DFT results

AgCaTeI (space group #166)
functional: LDA
unit cell volume (hexagonal axes): 729.6 Å³
number of formula units Z: 6
volume per atom: 30.40 Å³

Cs2Hg2Br2ICl3 (space group Pm)
functional: GGA-PBEsol
volume of the conventional unit cell (10 atoms): 403.1 Å³